Compound, Symmetry, Functional, Remark, Result
Ga3IrNi2Ti3, "P-62m, hexagonal", r2SCAN, -, net moment per formula unit 1.54 μB
WHfAl6La4Sr4O24, "C2/m, monoclinic", r2SCAN, -, total magnetic moment 0.00 μB per formula unit
GdIn2O4, P63cm, r2SCAN, -, magnetic moment 0.00 μB per formula unit
Sr6CoRuSi, P-1, r2SCAN, -, net moment 0.00 μB per formula unit
Sb2As2Te5S, "R3m, rhombohedral", rev-vdW-DF2, -, total magnetic moment 0.00 μB per formula unit
rock-salt TaN, -, r2SCAN, -, magnetic moment per formula unit 0.00 μB
Pd8VTi3, "C2/m, monoclinic", optPBE-vdW, another spin order may be lower, magnetic moment per formula unit 1.41 μB
Pt4CoPd, "Pmmm, orthorhombic", WC, another spin order may be lower, magnetic moment 3.21 μB/formula unit
PtPdCeGe2, "P4/nmm, tetragonal", r2SCAN, -, total magnetic moment per formula unit 0.00 μB
RuYNaH6, "F-43m, cubic", r2SCAN, -, net moment 0.00 μB/formula unit
RbOH, "Ima2, orthorhombic", r2SCAN, -, total magnetic moment per formula unit 0.00 μB
cubic Na3PSe4, "I-43m, cubic", r²SCAN+rVV10, -, magnetic moment 0.00 μB per formula unit
CsCeBO3F2, "P-1, triclinic", r²SCAN+rVV10, -, magnetic moment 0.00 μB/formula unit
L10 GaMn, -, r2SCAN, -, magnetic moment 0.00 μB per formula unit
Ag2BeSnSe4, I-4, r²SCAN+rVV10, -, magnetic moment 0.00 μB/formula unit
K2BaNb3O9, P4/mmm, r2SCAN, -, magnetic moment 0.00 μB per formula unit
BiMn2Na3O6, "C2/m, monoclinic", r2SCAN, -, net magnetic moment per formula unit 0.00 μB
CrPtYO5, "Pmn2_1, orthorhombic", r²SCAN+U, -, magnetic moment 0.00 μB per formula unit
AgCuPd6Fe2, "Cm, monoclinic", r2SCAN, another spin order may be lower, magnetic moment 7.67 μB per formula unit
AgF2, "P4_12_12, tetragonal", r2SCAN, -, total spin moment per formula unit 0.00 μB
Mn2CrSnS6, R3, PBEsol, another spin order may be lower, net moment 9.64 μB per formula unit
Al7CrTi24, "P-6m2, hexagonal", r2SCAN, -, magnetic moment 0.00 μB/formula unit
ScFeF6, "R-3, rhombohedral", r2SCAN, -, magnetic moment per formula unit 0.00 μB
TiGe64, "P-43m, cubic", r2SCAN, -, magnetic moment 2.78 μB/formula unit
Mg3Co2, "P-3m1, trigonal", PBEsol+SOC, another spin order may be lower, total magnetic moment 1.88 μB per formula unit
scheelite-type KIO4, -, rev-vdW-DF2, -, total magnetic moment per formula unit 0.00 μB
Os2Bi5O12, "C2/m, monoclinic", r2SCAN, -, net magnetic moment 0.00 μB per formula unit
WAlAuO6, "P222, orthorhombic", r2SCAN, -, magnetic moment 0.00 μB/formula unit
A15 OsCr3, -, PBE, -, magnetic moment per formula unit 0.00 μB
NiMn2Ge, "P4/mmm, tetragonal", LDA (VWN), other calculations of this phase find no net moment, magnetic moment per formula unit 5.70 μB
AlHgLa, "C2/m, monoclinic", r2SCAN, -, total spin moment 0.00 μB per formula unit
Ta7La8SiO31F, "P1, triclinic", r²SCANh, -, net moment per formula unit 0.00 μB